| Formula | Symmetry | Functional | Result |
|---|---|---|---|
| EuZn2 | Imma, No. 74 | DFT (r2SCAN) | Eu 5d partial density of states at the Fermi level per eV per Eu atom 0.89; Eu 4f partial density of states at the Fermi level per eV per Eu atom 0.50; Zn 3d partial density of states at the Fermi level per eV per Zn atom 0.007 |
| Sr2Mg5As3N2 | I4/mmm, No. 139 | DFT (r2SCAN) | Sr 4d partial density of states at the Fermi level per eV per Sr atom 0.14; As 4s partial density of states at the Fermi level per eV per As atom 0.002; As 4p partial density of states at the Fermi level per eV per As atom 0.87; N 2p partial density of states at the Fermi level per eV per N atom 0.53 |
| CaPtBi2 | P4/nmm, No. 129 | r²SCAN+rVV10 | Ca 3d partial density of states at the Fermi level per eV per Ca atom 0.26; Pt 5d partial density of states at the Fermi level per eV per Pt atom 0.32; Bi 6s partial density of states at the Fermi level per eV per Bi atom 0.022; Bi 6p partial density of states at the Fermi level per eV per Bi atom 0.45 |
| Y2PdPt4Ga3 | P-4m2, No. 115 | DFT (r2SCAN) | Y 4d partial density of states at the Fermi level per eV per Y atom 0.50; Pd 4d partial density of states at the Fermi level per eV per Pd atom 0.26; Pt 5d partial density of states at the Fermi level per eV per Pt atom 0.19; Ga 4s partial density of states at the Fermi level per eV per Ga atom 0.060; Ga 4p partial density of states at the Fermi level per eV per Ga atom 0.35 |
| La6Sc2Mg | C2/m | DFT (r2SCAN) | La 5d partial density of states at the Fermi level per eV per La atom 1.17; La 4f partial density of states at the Fermi level per eV per La atom 0.12; Sc 3d partial density of states at the Fermi level per eV per Sc atom 1.10 |
| pyrite-type rhodium disulfide | - | DFT (r2SCAN) | Rh 4d partial density of states at the Fermi level per eV per Rh atom 0.90; S 3p partial density of states at the Fermi level per eV per S atom 0.27 |
| SnVS2 | R-3m, No. 166 | DFT (r2SCAN) | Sn 5s partial density of states at the Fermi level per eV per Sn atom 0.12; Sn 5p partial density of states at the Fermi level per eV per Sn atom 0.35; V 3d partial density of states at the Fermi level per eV per V atom 0.99; S 3p partial density of states at the Fermi level per eV per S atom 0.23 |
| La2Ir5Zn5 | Pmmm, No. 47 | DFT (r2SCAN) | La 5d partial density of states at the Fermi level per eV per La atom 0.60; La 4f partial density of states at the Fermi level per eV per La atom 0.068; Ir 5d partial density of states at the Fermi level per eV per Ir atom 0.71; Zn 3d partial density of states at the Fermi level per eV per Zn atom 0.023 |
| TiIrSi | Pnma, No. 62 | DFT (r2SCAN) | Ti 3d partial density of states at the Fermi level per eV per Ti atom 1.41; Ir 5d partial density of states at the Fermi level per eV per Ir atom 0.53; Si 3p partial density of states at the Fermi level per eV per Si atom 0.19 |
| MgPt3 | Cmmm | DFT (r2SCAN) | Pt 5d partial density of states at the Fermi level per eV per Pt atom 0.82 |
| Pd4AuIn3 | P4/mmm, No. 123 | DFT (r2SCAN) | Pd 4d partial density of states at the Fermi level per eV per Pd atom 0.25; Au 5d partial density of states at the Fermi level per eV per Au atom 0.11; In 5s partial density of states at the Fermi level per eV per In atom 0.073; In 5p partial density of states at the Fermi level per eV per In atom 0.37 |
| YHfTiIr2 | I-4m2 | DFT (r2SCAN) | Y 4d partial density of states at the Fermi level per eV per Y atom 1.11; Hf 5d partial density of states at the Fermi level per eV per Hf atom 0.81; Ti 3d partial density of states at the Fermi level per eV per Ti atom 1.22; Ir 5d partial density of states at the Fermi level per eV per Ir atom 0.20 |
| TiNbVAl | F-43m, No. 216 | DFT (r2SCAN) | Ti 3d partial density of states at the Fermi level per eV per Ti atom 0.62; Nb 4d partial density of states at the Fermi level per eV per Nb atom 0.22; V 3d partial density of states at the Fermi level per eV per V atom 0.21; Al 3p partial density of states at the Fermi level per eV per Al atom 0.13 |
| Zr2CuAs | Amm2, No. 38 | DFT (r2SCAN) | Zr 4d partial density of states at the Fermi level per eV per Zr atom 0.90; Cu 3d partial density of states at the Fermi level per eV per Cu atom 0.15; As 4s partial density of states at the Fermi level per eV per As atom 0.006; As 4p partial density of states at the Fermi level per eV per As atom 0.046 |